tetragonal Zn₂STe in P-4m2, (001) biaxial strain, ε∥ = -3%, ε⊥ = 0 by Stillinger-Weber (force field) => energy relative to the unstrained cell 33.72 meV/atom, mean in-plane stress, positive in tension -8.162 GPa
rhombohedral germanium telluride, +3% biaxial strain parallel to (11-20) by RPBE => energy relative to the unstrained cell 7.963 meV/atom, mean in-plane stress, positive in tension 1.363 GPa
orthorhombic MoSb₂ in Pnnm, +0.8% biaxial strain parallel to (001) by DFT (PBEsol) => energy relative to the unstrained cell 2.515 meV/atom
trigonal Mg₄SeTe₃ in P3m1, +1.5% biaxial strain parallel to (0001) by vdW-DF-cx => energy relative to the unstrained cell 2.702 meV/atom, mean in-plane stress, positive in tension 0.873 GPa
rhombohedral barium titanate, +1.5% axial strain in the [0001] direction by DFT-LDA => energy relative to the unstrained cell 2.092 meV/atom, uniaxial stress, positive in tension 3.873 GPa
γ-titanium aluminide, +3% biaxial strain parallel to (001) by MEAM (force field) => energy relative to the unstrained cell 5.715 meV/atom, mean in-plane stress, positive in tension 1.276 GPa
tetragonal ditantalum silicide in I4/mcm, (110) biaxial strain, ε∥ = +3%, ε⊥ = 0 by PET-OMAD-S (machine-learned potential) => energy relative to the unstrained cell 35.60 meV/atom, mean in-plane stress, positive in tension 11.26 GPa
tetragonal Li₄Ti₂SiGeO₁₀ in P-4m2, +2.4% biaxial strain parallel to (001) by PET-MAD-S 1.6 (machine-learned potential) => energy relative to the unstrained cell 6.922 meV/atom, mean in-plane stress, positive in tension 4.362 GPa
SnSi3Ge4 in Amm2, -1% biaxial strain in the (001) plane by GFN1-xTB (tight binding) => energy relative to the unstrained cell 1.511 meV/atom, mean in-plane stress, positive in tension -1.025 GPa
beta1-Cu₃Al in Fm-3m, (001) biaxial strain, ε∥ = +2.4%, ε⊥ = 0 by PET-OMat-S (machine-learned potential) => energy relative to the unstrained cell 11.10 meV/atom, mean in-plane stress, positive in tension 5.663 GPa
orthorhombic CdHgZnTe₃ in Imm2, -3% biaxial strain parallel to (001) by DFT (PBEsol) => energy relative to the unstrained cell 9.268 meV/atom, mean in-plane stress, positive in tension -1.552 GPa
tetragonal indium in I4/mmm, +1% axial strain in the [100] direction by DFT (r2SCAN) (remark: doubtful) => energy relative to the unstrained cell -0.400 meV/atom